BiCmBr$_{6}$ (space group C2)
functional: r2SCAN+rVV10 shifted to the HSE06 gap
threshold energy for direct absorption of 1 per micrometer: 4.52 eV
computed blueshift of the absorption onset from the bandgap: 0.24 eV
threshold energy for direct absorption of 10 per micrometer: 4.90 eV
direct-transition absorption coefficient α(589 nm): 0.00 per μm
ideal solar cell efficiency for a 0.5 μm thick absorber with direct absorption only: 0.0 %

Li$_{2}$NiCoF$_{6}$ (lithium nickel cobalt fluoride) (space group R3)
functional: r2SCAN+U shifted to the HSE06 gap
threshold energy for direct absorption of 1 per micrometer: 6.28 eV
computed blueshift of the absorption onset from the bandgap: 1.10 eV
threshold energy for direct absorption of 10 per micrometer: 6.41 eV
direct-transition absorption coefficient α(589 nm): 0.00 per μm
ideal solar cell efficiency for a 0.5 μm thick absorber with direct absorption only: 0.0 %

C12H14AgN3O3S (space group Pc)
functional: r2SCAN+rVV10 shifted to the HSE06 gap
threshold energy for direct absorption of 1 per micrometer: 2.79 eV
computed blueshift of the absorption onset from the bandgap: 0.00 eV
threshold energy for direct absorption of 10 per micrometer: 4.63 eV
direct-transition absorption coefficient α(589 nm): 0.00 per μm
ideal solar cell efficiency for a 0.5 μm thick absorber with direct absorption only: 6.1 %

C$_{6}$H$_{10}$N$_{8}$O$_{12}$Sr (space group C2/c)
functional: r2SCAN+rVV10 shifted to the HSE06 gap
threshold energy for direct absorption of 1 per micrometer: 3.03 eV
computed blueshift of the absorption onset from the bandgap: 0.05 eV
threshold energy for direct absorption of 10 per micrometer: 3.15 eV
direct-transition absorption coefficient α(589 nm): 0.00 per μm
ideal solar cell efficiency for a 0.5 μm thick absorber with direct absorption only: 4.1 %

scheelite SrWO4 (space group I41/a)
functional: r2SCAN shifted to the HSE06 gap
threshold energy for direct absorption of 1 per micrometer: 6.23 eV
computed blueshift of the absorption onset from the bandgap: 0.16 eV
threshold energy for direct absorption of 10 per micrometer: 6.44 eV
direct-transition absorption coefficient α(589 nm): 0.00 per μm
ideal solar cell efficiency for a 0.5 μm thick absorber with direct absorption only: 0.0 %

Na$_{2}$MgSiO$_{4}$ (space group Pna2$_{1}$)
functional: r2SCAN shifted to the HSE06 gap
threshold energy for direct absorption of 1 per micrometer: 6.47 eV
computed blueshift of the absorption onset from the bandgap: 0.82 eV
threshold energy for direct absorption of 10 per micrometer: 6.90 eV
direct-transition absorption coefficient α(589 nm): 0.00 per μm
ideal solar cell efficiency for a 0.5 μm thick absorber with direct absorption only: 0.0 %

SrLaScO4 (space group Cmc21)
functional: r2SCAN shifted to the HSE06 gap
threshold energy for direct absorption of 1 per micrometer: 5.72 eV
computed blueshift of the absorption onset from the bandgap: 0.33 eV
threshold energy for direct absorption of 10 per micrometer: 6.07 eV
direct-transition absorption coefficient α(589 nm): 0.00 per μm
ideal solar cell efficiency for a 0.5 μm thick absorber with direct absorption only: 0.0 %

cesium orthoborate (space group Pbam)
functional: r2SCAN shifted to the HSE06 gap
threshold energy for direct absorption of 1 per micrometer: 4.59 eV
computed blueshift of the absorption onset from the bandgap: 0.56 eV
threshold energy for direct absorption of 10 per micrometer: 5.37 eV
direct-transition absorption coefficient α(589 nm): 0.00 per μm
ideal solar cell efficiency for a 0.5 μm thick absorber with direct absorption only: 0.0 %

vanadyl phosphate (space group P4/nmm)
functional: r2SCAN+rVV10 shifted to the HSE06 gap
threshold energy for direct absorption of 1 per micrometer: 3.32 eV
computed blueshift of the absorption onset from the bandgap: 0.33 eV
threshold energy for direct absorption of 10 per micrometer: 3.56 eV
direct-transition absorption coefficient α(589 nm): 0.00 per μm
ideal solar cell efficiency for a 0.5 μm thick absorber with direct absorption only: 1.9 %

SrAg$_{2}$S$_{2}$ (strontium silver sulfide) (space group I4$_{1}$/amd)
functional: r2SCAN shifted to the HSE06 gap
threshold energy for direct absorption of 1 per micrometer: 3.06 eV
computed blueshift of the absorption onset from the bandgap: 0.03 eV
threshold energy for direct absorption of 10 per micrometer: 3.51 eV
direct-transition absorption coefficient α(589 nm): 0.00 per μm
ideal solar cell efficiency for a 0.5 μm thick absorber with direct absorption only: 3.8 %